First-principles data

- ZrCo5Si3 (space group P63/m): r²SCAN distance to the convex hull 9 meV atom⁻¹, cohesive energy E_c 5.33 eV/atom, total DOS at the Fermi energy 0.47 per eV per atom, unrenormalized Sommerfeld coefficient γ_0 9.99 mJ/(mol K²), density 7.22 g/cm3
- BaGd2CrO5 (space group Immm): r2SCAN+U distance to the convex hull 102 meV atom⁻¹, total DOS at the Fermi energy 0.15 per eV per atom, unrenormalized Sommerfeld coefficient γ_0 3.06 mJ/(mol K²), density 7.74 g/cm3
- CrThS3 (space group Pnma): r²SCAN heat capacity at constant volume (50 K) 31.5 J/(mol K), heat capacity at constant volume (100 K) 69.0 J/(mol K), heat capacity at constant volume (200 K) 103.5 J/(mol K), heat capacity at constant volume (298 K) 114.5 J/(mol K), heat capacity at constant volume (600 K) 122.0 J/(mol K), heat capacity at constant volume (1000 K) 123.5 J/(mol K)
- Ti6InBi (space group Pm-3): PBEsol+DMFT γ 42.000 mJ/(mol K²)
- WC-type NbN (space group P-6m2), at 2.5 GPa: r²SCAN minimum optical phonon frequency ω_min at the Γ point (imaginary modes negative) 527.0 cm^-1, linear CTE α_avg (300 K) 4.073 ppm/°C, in-plane (⊥ c) coefficient of linear thermal expansion at 300 K 4.247 ppm/°C, c-axis coefficient of thermal expansion (CTE) at 300 K 3.725 ppm/°C, average Grüneisen parameter at 300 K 1.495, constant-pressure heat capacity at 300 K 36.50 J/(mol K); vs experiment: NbN (cubic, Fm-3m) at ambient pressure: linear thermal expansion coefficient 10.1 10⁻⁶/K (293 to 1273 K); NbN (phase not stated) at ambient pressure: heat capacity 38.99 J/(mol K) (298.15 K)
- InAl2P3 (space group I-4m2): GGA-PBEsol minimum optical phonon frequency ω_min at the Γ point (imaginary modes negative) 84.28 cm^-1, linear CTE α_avg (300 K) 3.411 ppm/°C, average Grüneisen parameter at 300 K 0.506, constant-pressure heat capacity at 300 K 128.34 J/(mol K), entropy at 298.15 K 149.46 J/(mol K)
- tetragonal V-Co-Al compound VCo₃Al₂ (space group P4/mmm, #123): r²SCAN distance to the convex hull 59 meV atom⁻¹, cohesive energy E_c 4.75 eV/atom, total DOS at the Fermi energy 0.40 per eV per atom, unrenormalized Sommerfeld coefficient γ_0 5.70 mJ/(mol K²), density 6.65 g/cm3
- tetragonal yttrium aluminum carbide Y₅Al₃C₄ (space group P4/mbm, #127): r²SCAN heat capacity at constant volume (50 K) 40 J/(mol K), heat capacity at constant volume (100 K) 118 J/(mol K), heat capacity at constant volume (200 K) 209 J/(mol K), heat capacity at constant volume (298 K) 248 J/(mol K), heat capacity at constant volume (600 K) 284 J/(mol K), heat capacity at constant volume (1000 K) 294 J/(mol K)
- monoclinic Mg-Pd-Au compound Mg₄Pd₃Au₂ (space group C2/m, #12): r²SCAN distance to the convex hull 51 meV atom⁻¹, cohesive energy E_c 3.49 eV/atom, total DOS at the Fermi energy 0.27 per eV per atom, unrenormalized Sommerfeld coefficient γ_0 5.76 mJ/(mol K²), density 9.16 g/cm3, formation energy with SOC -0.608 eV/atom
- rhombohedral Ti-Ir-Rh-Al compound TiIr₂RhAl₄ (112̄0) (space group R3̄m, #166), thickness t = 4.3 Å: PBEsol+DMFT (remark: not the ground state) γ 13.880 mJ/(mol K²)
- Ag₃Sn:Ga (2 Ga_Sn per 6 Sn sites): r²SCAN ΔV/V on formation from the elements -5.01 %, Δ_fH -0.00228 eV/atom, energy relative to competing phases 0.0093 eV/atom
- Sr2AgZn3 (space group Cm): r²SCAN distance to the convex hull 12 meV atom⁻¹, cohesive energy E_c 2.07 eV/atom, total DOS at the Fermi energy 0.62 per eV per atom, unrenormalized Sommerfeld coefficient γ_0 8.76 mJ/(mol K²), density 5.56 g/cm3
- YRh2Si (space group P63/mmc): r²SCAN distance to the convex hull 21 meV atom⁻¹, cohesive energy E_c 5.99 eV/atom, total DOS at the Fermi energy 0.34 per eV per atom, unrenormalized Sommerfeld coefficient γ_0 3.16 mJ/(mol K²), density 8.11 g/cm3
- hexagonal lanthanum platinum gold boride LaPt₃AuB (space group P6/mmm, #191): r²SCAN distance to the convex hull 0.0 meV atom⁻¹, cohesive energy E_c 5.94 eV/atom, total DOS at the Fermi energy 0.37 per eV per atom, unrenormalized Sommerfeld coefficient γ_0 5.28 mJ/(mol K²), density 15.03 g/cm3, formation energy with SOC -0.824 eV/atom
- cubic V-Pt-In compound V₆PtIn (space group Pm3̄, #200): PBEsol+DMFT γ 47.184 mJ/(mol K²)
- orthorhombic Co-Ni compound CoNi (space group Pnma, #62): r²SCAN distance to the convex hull 7 meV atom⁻¹, cohesive energy E_c 4.71 eV/atom, total DOS at the Fermi energy 0.66 per eV per atom, unrenormalized Sommerfeld coefficient γ_0 3.12 mJ/(mol K²), density 9.21 g/cm3
- orthorhombic yttrium rhodium germanide Y₃Rh₄Ge₄ (space group Immm, #71): r²SCAN distance to the convex hull 27 meV atom⁻¹, cohesive energy E_c 5.49 eV/atom, total DOS at the Fermi energy 0.45 per eV per atom, unrenormalized Sommerfeld coefficient γ_0 11.6 mJ/(mol K²), density 7.77 g/cm3
- non-crystalline Co–W–B (63 at.% Co, 10 at.% W and 27 at.% B): r²SCAN (remark: a learned potential made the glass) S_vib at T = 300 K 2.93 k_B per atom, zero-point energy 52.2 meV atom⁻¹
- tetragonal Y-Zn-Sn compound YZnSn₂ (space group P4/nmm, #129): r²SCAN S_vib(50 K) 29.6 J/(mol K), S_vib(100 K) 74.0 J/(mol K), S_vib(200 K) 134.8 J/(mol K), S_vib(298 K) 173.2 J/(mol K), S_vib(600 K) 241.6 J/(mol K), S_vib(1000 K) 292.4 J/(mol K)
- tetragonal Ni-Pd-Zn compound NiPdZn₂ (space group P4/mmm, #123): r²SCAN distance to the convex hull 37 meV atom⁻¹, cohesive energy E_c 3.31 eV/atom, total DOS at the Fermi energy 0.27 per eV per atom, unrenormalized Sommerfeld coefficient γ_0 2.52 mJ/(mol K²), density 9.57 g/cm3
- tetragonal V-Ir-In compound VIr₃In₂ (space group P4/mmm, #123): PBEsol+DMFT γ 12.948 mJ/(mol K²)
- hexagonal titanium iridium germanide TiIrGe (space group P6̄m2, #187), -0.75% [0001] uniaxial strain: PBEsol+DMFT γ 5.130 mJ/(mol K²)
- BaMgSbF (space group P4/nmm): r²SCAN minimum optical phonon frequency ω_min at the Γ point (imaginary modes negative) 64.41 cm^-1, linear CTE α_avg (300 K) 15.45 ppm/°C, average Grüneisen parameter at 300 K 1.280, constant-pressure heat capacity at 300 K 96.08 J/(mol K), entropy at 298.15 K 144.52 J/(mol K)
- cubic Nb-Co-Zn compound NbCo₂Zn (space group Fm3̄m, #225), under biaxial strain of +1.2% in the (001) plane: PBEsol+DMFT γ 17.452 mJ/(mol K²)
- trigonal Ca-Sc-Ga-Al compound CaScGa₂Al₂ (space group P3̄m1, #164): r²SCAN distance to the convex hull 90 meV atom⁻¹, cohesive energy E_c 3.64 eV/atom, total DOS at the Fermi energy 0.49 per eV per atom, unrenormalized Sommerfeld coefficient γ_0 7.02 mJ/(mol K²), density 3.84 g/cm3
- tetragonal Hf-Zr-Nb-Pd compound HfZrNbPd (space group P4mm, #99): r²SCAN distance to the convex hull 44 meV atom⁻¹, cohesive energy E_c 5.99 eV/atom, total DOS at the Fermi energy 0.79 per eV per atom, unrenormalized Sommerfeld coefficient γ_0 7.40 mJ/(mol K²), density 10.2 g/cm3, formation energy with SOC -0.342 eV/atom
- trigonal scandium aluminum nitride Sc₉Al₃N₂ (space group P3̄m1, #164): r²SCAN S_vib(50 K) 15 J/(mol K), S_vib(100 K) 83 J/(mol K), S_vib(200 K) 234 J/(mol K), S_vib(298 K) 350 J/(mol K), S_vib(600 K) 578 J/(mol K), S_vib(1000 K) 753 J/(mol K)
- filled skutterudite CeRu₄P₁₂: r²SCAN S_vib(50 K) 15 J/(mol K), S_vib(100 K) 71 J/(mol K), S_vib(200 K) 223 J/(mol K), S_vib(298 K) 354 J/(mol K), S_vib(600 K) 622 J/(mol K), S_vib(1000 K) 833 J/(mol K)
- tetragonal titanium iron boride TiFe₂B₂ (space group I4/mmm, #139): r²SCAN distance to the convex hull 161 meV atom⁻¹, cohesive energy E_c 5.79 eV/atom, total DOS at the Fermi energy 0.32 per eV per atom, unrenormalized Sommerfeld coefficient γ_0 3.80 mJ/(mol K²), density 6.18 g/cm3
- Pd5Bi (space group Cmme): r²SCAN distance to the convex hull 10 meV atom⁻¹, cohesive energy E_c 3.98 eV/atom, total DOS at the Fermi energy 0.56 per eV per atom, unrenormalized Sommerfeld coefficient γ_0 7.92 mJ/(mol K²), density 12.52 g/cm3, formation energy with SOC -0.146 eV/atom
- rhombohedral Co-Ni compound CoNi₃ (112̄0) (space group R3̄m, #166), thickness t = 4.9 Å: PBEsol+DMFT γ 149.04 mJ/(mol K²)
- orthorhombic Zr-Co-Ag compound Zr₂Co₂Ag (space group Immm, #71), +1.5% biaxial strain in (001), no Poisson relaxation: PBEsol+DMFT γ 14.565 mJ/(mol K²)